First-principles data

crystal; space group; theory; unit cell volume (hexagonal axes) [Å³]; number of formula units Z
Lu2(SO4)3; R-3c; DFT (r2SCAN); 1670; 6